Computed values

The (010) facet of Hf20Zn19N40 in Cm was studied in DFT-r2SCAN, where its surface energy per unit area equals 1.71 J m⁻².
Within DFT-r2SCAN, the (111) facet of MoW2Sc in F-43m is found to have a surface energy per unit area of 2.41 J m⁻².
The (01-18) facet of GaInAsP in R3m was studied in DFT-r2SCAN, where its surface energy per unit area equals 0.71 J m⁻².
Within DFT-r2SCAN, the (10-10) surface of Sc2Cu17 in R-3m is found to have a surface energy per unit area of 1.58 J m⁻².
The (001) surface of La2O2(O2) in C2/m (ending in O over La) was studied in DFT-r2SCAN, where its surface energy per unit area equals 0.83 J m⁻².
Within r²SCAN+rVV10, the (114) facet of ZnCd2MgSe4 in I-4 is found to have a surface energy per unit area of 0.70 J m⁻².
Within r²SCAN+rVV10, the (130) facet of Sn5In2Zn5N12 in Cm is found to have a surface energy per unit area of 1.51 J m⁻².
The (010) facet of AlCu2Pt in C2/m (8.3 Å thick) was studied in r²SCAN+D3(BJ)-ATM, where its surface energy per unit area equals 2.16 J m⁻².
Within DFT-r2SCAN, the (11-20) surface of Zr5TiN6 in P63/mcm is found to have a surface energy per unit area of 2.00 J m⁻².
Within DFT-r2SCAN, the (210) surface of B20 PtAl in P213 is found to have a surface energy per unit area of 1.85 J m⁻².
Within DFT-r2SCAN, the (20-21) facet of Ni3Si in P63/mmc (non-spin-polarized) is found to have a surface energy per unit area of 2.25 J m⁻².
The (11-20) facet of MnK6S4 in P63mc was studied in DFT-r2SCAN, where its surface energy per unit area equals 0.32 J m⁻².
The (11-22) facet of Ga2Y in P6/mmm was studied in DFT-r2SCAN, where its surface energy per unit area equals 1.25 J m⁻².
Within DFT-r2SCAN, the (010) facet of BeZnSe2 in Pna21 (top layer Se, then ZnBe, pattern: 2 of 2 that end so) is found to have a surface energy per unit area of 0.43 J m⁻².
Within DFT-r2SCAN, the (102) facet of CaSr2P2 in Pnma is found to have a surface energy per unit area of 0.68 J m⁻².
Within DFT-r2SCAN, the (201) surface of Hf2NbSi2 in P4/mbm is found to have a surface energy per unit area of 2.26 J m⁻².
Within DFT-r2SCAN, the (10-1) surface of Ag2InGaTe3Se in P1 is found to have a surface energy per unit area of 0.29 J m⁻².
Within DFT-r2SCAN, the (102) facet of CuAg2SbTe4 in I-42m is found to have a surface energy per unit area of 0.22 J m⁻².
Within DFT-r2SCAN, the (110) facet of RuCrNdSrO6 in P21 (remark: may be polar) is found to have a surface energy per unit area of 1.47 J m⁻².
The (312) surface of Zr4CoCu in I422 was studied in DFT-r2SCAN, where its surface energy per unit area equals 1.80 J m⁻².
The (100) facet of InTeSe in P21/c was studied in r²SCAN+rVV10, where its surface energy per unit area equals 0.17 J m⁻².
Within DFT-r2SCAN, the (110) facet of Sr5Ge2N6 in C2/c is found to have a surface energy per unit area of 0.86 J m⁻².
Within DFT-r2SCAN, the (100) facet of rammelsbergite (NiAs2) in Pnnm (11.8 Å thick) is found to have a surface energy per unit area of 1.32 J m⁻².
Within DFT-PBEsol, the (110) facet of RhFe2Ti in F-43m (8.3 Å thick) (remark: doubtful) is found to have a surface energy per unit area of 2.49 J m⁻².
Within r²SCAN+rVV10, the (110) facet of Be3Se2S in Cmc21 is found to have a surface energy per unit area of 0.68 J m⁻².
Within DFT-r2SCAN, the (131) facet of GaZrGe in Cmcm is found to have a surface energy per unit area of 1.37 J m⁻².
The (011) surface of K2CdSb(SH)S3 in P-1 (ending in SH over K) was studied in r²SCAN+rVV10, where its surface energy per unit area equals 0.32 J m⁻².
Within DFT-r2SCAN, the (110) facet of MgKPO4 in Pna21 is found to have a surface energy per unit area of 0.71 J m⁻².
The (100) surface of Hg2SeTe in Pmn21 (9.0 Å film) was studied in DFT-HSE06 (remark: doubtful: it includes the strain energy of another functional's geometry), where its surface energy per unit area equals 0.11 J m⁻².
The (001) surface of HfZnGaAl in Pmmm was studied in DFT-r2SCAN, where its surface energy per unit area equals 1.73 J m⁻².
Within r²SCAN+rVV10, the (210) facet of OsTcTi2 in Fm-3m is found to have a surface energy per unit area of 3.49 J m⁻².
The (100) facet of In3Zr in I4/mmm (6.3 Å thick) was studied in DFT-HSE06 (remark: doubtful: it includes the strain energy of another functional's geometry), where its surface energy per unit area equals 1.24 J m⁻².